DFT results

| Formula | Space group | Functional | Remark | Result |
|---|---|---|---|---|
| orthorhombic HgCd3STe3 | Amm2 | r2SCAN | - | volume of the unit cell 524.2 Å³; number of formula units Z 2; volume per atom 32.76 Å³ |
| orthorhombic Ni4Ag | Immm | PBEsol | doubtful: it relaxed to a cell whose proportions differ from the given one's by over 8% | unit-cell volume (10 atoms) 116.8 Å³; volume per atom 11.68 Å³ |
| NiTiWO6 | P-31c | r²SCAN+U | - | volume of the unit cell (18 atoms) 193.5 Å³ |
| Zr2RuPtNi2Si4 | C222 | PBE | - | volume of the conventional unit cell 297.4 Å³; number of atoms in the cell 20 |
| α-tellurium(IV) oxide | - | revTPSS | - | cell volume V (Z = 4) 177.2 Å³ |
| Ca2Ga4SO7 | R3m | r²SCAN-L | - | conventional cell volume (hexagonal axes) 527.7 Å³; number of atoms in the cell 42; volume per atom 12.56 Å³ |
| SrSi2 | I4/mmm | PBE | - | unit cell volume (6 atoms) 171.8 Å³; volume per atom 28.64 Å³ |
| InCrGaF6 | C2 | r2SCAN | - | volume of the conventional unit cell (Z = 2) 298.4 Å³ |
| LaPaO4 | R-3m | r2SCAN | - | unit cell volume (hexagonal axes) 254.7 Å³; number of formula units Z 3 |
| triclinic CuV2F12 | P-1 | rVV10 | - | volume of the unit cell (Z = 1) 189.3 Å³ |
| monoclinic Pt2ZnAl | P2_1 | r²SCAN+rVV10 | - | volume of the conventional unit cell (8 atoms) 115.2 Å³ |
| rhombohedral Li2TiBr6 | R-3 | HSE06+D3 | - | volume of the unit cell (hexagonal axes, Z = 3) 644.2 Å³ |